Computed values

| Compound | Symmetry | Method | Result |
|---|---|---|---|
| Zn$_{2}$RhF$_{8}$ (zinc rhodium fluoride) | C2/m, #12 | r²SCAN | Curie temperature 3.6 K; mean field temperature 5.5 K; Curie Weiss temperature 5.5 K; magnon bandwidth 5.9 meV; spin wave stiffness 11 meV Å²; exchange stiffness 0.03 pJ/m |
| Sc$_{2}$InO (scandium indium oxide) | R$\bar{3}$m, #166 | PBEsol | lowest optical phonon at the zone centre (negative if imaginary) 101.6 cm⁻¹; resistivity from phonons at 300 K (in the basal plane) 10.38 μΩ cm; resistivity from phonons at 300 K (along c) 56.87 μΩ cm; electron-phonon coupling constant λ 0.191; electrons' mean free path at 300 K 15.24 nm |